Task: estimate the r2SCAN meta-GGA result for BaCa (Pmma).
Answer: optical dielectric constant (real part, 633 nm) -3.4 and absorptive part ε2 of the complex permittivity for 633 nm light 11